r2SCAN+D3(BJ) run on Ga2TeSH2 (space group P1, #1) (remark: doubtful: the cell and its end members may not have kept one structure) finished: excess enthalpy over a mechanical mixture of P1 GaSH and P1 GaTeH = 21.51 meV atom⁻¹